Computed values

| Compound | Space group | Theory | Magnetic moment [μB per formula unit] |
|---|---|---|---|
| Cu3 Pd2 | R-3m, #166 | DFT-r2SCAN | 0.00 |